Computed values

Fe2GaSi (P4/mmm) | r²SCAN (remark: the magnetic order is undecided) | magnetic moment per formula unit 0.27 μB
Al2VO6H3 (Pnma) | r2SCAN+U+rVV10 (remark: the magnetic order is undecided) | total magnetic moment per formula unit 0.00 μB
Cu4BaAs2 (R-3m) | r²SCAN | magnetic moment per formula unit 0.00 μB
Al4Li9As7 (F-43m) | r²SCAN | magnetic moment 0.00 μB per formula unit
Na7InS3 (P-3m1) | r2SCAN+rVV10 | net magnetic moment 0.00 μB/formula unit
MnNBr (Pmmn) | r2SCAN+rVV10 (remark: the magnetic order is undecided) | magnetic moment per formula unit 3.0 μB
SrCrNiO4 (Pmmn) | PBE+U (remark: another spin order may be lower) | magnetic moment per formula unit 4.00 μB
SmOBr (P4/nmm) | r2SCAN+rVV10 (remark: 4f moments left out) | net moment 0.00 μB/formula unit
C16H16CuN2O10 (P-1) | r2SCAN+rVV10 | total magnetic moment 1.00 μB per formula unit
VICl (P2_13) | r2SCAN+U+rVV10 | magnetic moment 3.0 μB/formula unit
Ti8Mn3N12 (C2/m) | GGA-PBEsol | magnetic moment 8.78 μB per formula unit
W3V (Immm) | r²SCAN | magnetic moment per formula unit 0.00 μB
CdMgS2 (P2_1/c) | r2SCAN+rVV10 | net magnetic moment 0.00 μB/formula unit
ZnLu2BaO5 (Pnma) | r²SCAN | total magnetic moment 0.00 μB/formula unit
Co2NiAl (Fm-3m) | GGA-PBEsol (remark: another spin order may be lower) | magnetic moment 2.36 μB per formula unit
CoCu (Cmmm) | LDA (remark: another spin order may be lower) | total spin moment 1.39 μB/formula unit
Sb2SeBr (R-3m) | r2SCAN+rVV10 | net moment per formula unit 0.00 μB
La2Zr2O7 (Fd-3m) | r2SCAN+rVV10 | magnetic moment 0.00 μB/formula unit
Pa6MnCl15 (Fmm2) | r2SCAN+U+rVV10 | magnetic moment 2.00 μB/formula unit
Mo2VCsO8 (P-3m1) | r²SCAN (remark: other calculations of this phase find no net moment) | magnetic moment 2.00 μB per formula unit
V3YSr2O8 (P4/mmm) | r²SCAN (remark: another spin order may be lower) | total magnetic moment per formula unit 5.98 μB
OsFeSr2O6 (I4/m) | r2SCAN+U | magnetic moment 0.00 μB/formula unit
AlK3F6 (R-3) | r²SCAN | net moment per formula unit 0.00 μB
Ag(SO2)(AsF6) (P21/c) | r²SCAN | total spin moment per formula unit 0.00 μB